Within DFT (r2SCAN), SrZn5 in P6/mmm, hexagonal is found to have a volume of the unit cell (Z = 1) of 109.1 Å³.
Within r²SCAN+rVV10, C2IPSc4 in R3m, rhombohedral is found to have a cell volume (hexagonal axes) of 421.2 Å³ and a number of atoms in the cell of 24.
Within DFT-PBEsol, Cd2HgZn2Se5 in R3m is found to have a volume of the unit cell (hexagonal axes) of 779.3 Å³ and a number of formula units Z of 3.
Al3Pd2Ru in P4/mmm, tetragonal was studied in HISS, where its volume of the unit cell (Z = 1) equals 82.01 Å³.